DFT results

cubic InSb(110) on top of cubic BaSnO3(110), coincidence cell 2
functional: r2SCAN+rVV10 with HSE06 band edges
E_v(film) - E_v(substrate): 2.32 eV
E_c(film) - E_c(substrate): -0.177 eV

GaSe(0001) (P63/mmc) on top of hexagonal In2Se3(10-10)
functional: r2SCAN+rVV10 with HSE06 band edges
E_v(film) - E_v(substrate): 0.78 eV
E_c(film) - E_c(substrate): 0.70 eV

cubic PbS(110) on top of cubic Gd3Ga5O12(110)
functional: r2SCAN+rVV10 with HSE06 band edges
remark: 4f levels left out
E_v(film) - E_v(substrate): 3.12 eV

rhombohedral GaF3(0001) on top of trigonal AlPO4(0001)
functional: r2SCAN+rVV10 with HSE06 band edges
E_v(film) - E_v(substrate): -2.91 eV
E_c(film) - E_c(substrate): -2.99 eV

tetragonal ZnGeAs2(100) on top of tetragonal ZnSiAs2(100), coincidence cell 3
functional: r2SCAN+rVV10 with dielectric-dependent hybrid r2SCAN band edges
remark: not checked against measurements
E_v(film) - E_v(substrate): 0.27 eV
E_c(film) - E_c(substrate): -0.53 eV

tetragonal Ca4Sb2O(001) on top of monoclinic AlGa3N4(010) [wurtzite (11-20)]
functional: r2SCAN+rVV10 with HSE06 band edges
E_v(film) - E_v(substrate): 1.99 eV
E_c(film) - E_c(substrate): -0.38 eV

tetragonal ZnF2(100) on top of cubic SrTe(100)
functional: r2SCAN+rVV10 with HSE06 band edges
E_v(film) - E_v(substrate): -4.05 eV
E_c(film) - E_c(substrate): -0.0963 eV

cubic CaS(100) on top of cubic CsPbCl3(100)
functional: r2SCAN+rVV10 with HSE06 band edges
E_v(film) - E_v(substrate): -0.730 eV
E_c(film) - E_c(substrate): 1.11 eV

SiC(111)A (F-43m) on top of hexagonal Sc2O2S(0001), coincidence cell 2
functional: r2SCAN+rVV10 with HSE06 band edges
E_v(film) - E_v(substrate): 0.769 eV
E_c(film) - E_c(substrate): -0.250 eV

α-Li3N(10-10) on top of zinc-blende AlSb(110)
functional: r2SCAN+rVV10 with HSE06 band edges
E_v(film) - E_v(substrate): 0.464 eV
E_c(film) - E_c(substrate): 0.916 eV

P-3m1 MgAl2C2(10-11) on P4/nmm BaHI(001)
functional: r2SCAN+rVV10 with HSE06 band edges
E_v(film) - E_v(substrate): 2.14 eV
E_c(film) - E_c(substrate): 1.17 eV

P42/nmc HfO2(100) on Ia-3 Sc2O3(110)
functional: r2SCAN+rVV10 with HSE06 band edges
E_v(film) - E_v(substrate): -0.0481 eV
E_c(film) - E_c(substrate): 0.571 eV

F-43m CdS(110) on P21/c Pb2O3(10-1)
functional: r2SCAN+rVV10 with HSE06 band edges
E_v(film) - E_v(substrate): -0.14 eV
E_c(film) - E_c(substrate): -0.02 eV

I-42d MgSiAs2(110) on I-42d CdSiAs2(110)
functional: r2SCAN+rVV10
remark: not checked against measurements
E_v(film) - E_v(substrate): -0.36 eV
E_c(film) - E_c(substrate): -0.02 eV

Pnma GeS(100) on F-43m DyNiSb(110)
functional: r2SCAN+rVV10 with HSE06 band edges
remark: 4f levels left out
E_v(film) - E_v(substrate): -1.27 eV
E_c(film) - E_c(substrate): -0.02 eV

zircon-type CaCrO4(100) on top of hexagonal CdSe(10-10)
functional: r2SCAN+rVV10 with HSE06 band edges
E_v(film) - E_v(substrate): -2.49 eV
E_c(film) - E_c(substrate): -0.383 eV

rhombohedral RbIO3(11-20) on top of pyrochlore Ca2Nb2O7(110)
functional: r2SCAN+rVV10 with HSE06 band edges
E_v(film) - E_v(substrate): -0.527 eV
E_c(film) - E_c(substrate): 0.134 eV

rock-salt KI(100) on top of ferroelectric orthorhombic ZrO2(100)
functional: r2SCAN+rVV10 with HSE06 band edges
E_v(film) - E_v(substrate): 1.58 eV
E_c(film) - E_c(substrate): 0.79 eV

orthorhombic SnS(100) on top of cubic Si(110), coincidence cell 2
functional: r2SCAN+rVV10 with HSE06 band edges
E_v(film) - E_v(substrate): -0.0747 eV
E_c(film) - E_c(substrate): 0.0383 eV

rhombohedral KDyS2(10-14) on top of cubic SrTiO3(110)
functional: r2SCAN+rVV10 with HSE06 band edges
remark: 4f levels left out
E_v(film) - E_v(substrate): 1.97 eV
E_c(film) - E_c(substrate): 1.80 eV

tetragonal InGaP2(100) [zincblende (110)] on top of tetragonal CdSiAs2(110)
functional: r2SCAN+rVV10 with HSE06 band edges
remark: not checked against measurements
E_v(film) - E_v(substrate): -0.20 eV
E_c(film) - E_c(substrate): 0.12 eV

hexagonal InN(10-10) on top of cubic BAs(111)B
functional: r2SCAN+rVV10 with HSE06 band edges
E_v(film) - E_v(substrate): -1.36 eV
E_c(film) - E_c(substrate): -2.43 eV

cubic LaAlO3(110) on top of half-Heusler TaRuSb(110)
functional: r2SCAN+rVV10 with HSE06 band edges
E_v(film) - E_v(substrate): -3.30 eV
E_c(film) - E_c(substrate): 0.318 eV

half-Heusler YPtSb(110) on top of cubic Ge(110)
functional: r2SCAN+rVV10 with HSE06 band edges
E_v(film) - E_v(substrate): 0.153 eV
E_c(film) - E_c(substrate): 0.125 eV

pyrochlore La2Zr2O7(110) on top of trigonal SrMg2As2(0001)
functional: r2SCAN+rVV10 with HSE06 band edges
E_v(film) - E_v(substrate): -3.45 eV
E_c(film) - E_c(substrate): 0.241 eV

rhombohedral GeSb2Te4(0001) on top of cubic Cu3TaS4(110)
functional: r2SCAN+rVV10 with HSE06 band edges
E_v(film) - E_v(substrate): 0.61 eV

cubic Ge(100) on top of orthorhombic Bi2TeO5(100)
functional: r2SCAN+rVV10 with HSE06 band edges
E_v(film) - E_v(substrate): 3.15 eV
E_c(film) - E_c(substrate): 0.731 eV

scheelite-type ZrGeO4(001) on top of orthorhombic GeAsSe(001)
functional: r2SCAN+rVV10 with HSE06 band edges
E_v(film) - E_v(substrate): -2.05 eV
E_c(film) - E_c(substrate): 1.50 eV

cubic GaP(111)B on top of trigonal Pr2O2S(0001)
functional: r2SCAN+rVV10 with HSE06 band edges
remark: 4f levels left out
E_v(film) - E_v(substrate): 0.87 eV
E_c(film) - E_c(substrate): -0.80 eV

R-3 TiNb3O6(10-11) on F-43m GaP(110)
functional: r2SCAN+rVV10 with HSE06 band edges
E_v(film) - E_v(substrate): -0.14 eV
E_c(film) - E_c(substrate): -1.00 eV

monoclinic Ta2O5(100) on top of monoclinic AlNbO4(20-1)
functional: r2SCAN+rVV10 with HSE06 band edges
E_v(film) - E_v(substrate): -0.963 eV
E_c(film) - E_c(substrate): -1.39 eV

F-43m ZnTe(110) on P63/mmc Al5C3N(0001)
functional: r2SCAN+rVV10 with HSE06 band edges
E_v(film) - E_v(substrate): 0.13 eV
E_c(film) - E_c(substrate): -0.14 eV